Calculated properties

## RbLiHfTeO6 (R3), (11-23) surface
r²SCAN+rVV10 results
specific surface energy: 1.2 J m-2

## SrSc$_2$Zn$_9$ (R-3m)
DFT-r2SCAN results
abs. cross section per particle volume (small sphere in water, 400–700 nm): 19 μm²/μm³
abs. cross section per particle volume (small sphere in water, 700–1350 nm): 4.9 μm²/μm³

## Pa$_2$MgIr$_2$ (P4/mbm)
DFT-r2SCAN results
reflectivity at 450 nm: 50 %
reflectivity at 550 nm: 56 %
reflectivity at 633 nm: 55 %
reflectivity at 650 nm: 56 %

## Hf5Fe4Rh (P4/mmm)
r²SCAN+SOC results
rhodium orbital moment m$_{orb}$ for S ∥ c: 0.006 Bohr magnetons
orbital magnetic moment of rhodium with spins along the a axis: 0.002 Bohr magnetons